First-principles data

Crystal & Space group & Functional & Energy above hull [meV/atom] & Density [g/cm³] \\
\hline
Li$_{5}$O$_{6}$Pu & C2/m, monoclinic & r2SCAN+U & 0.0 & 5.53 \\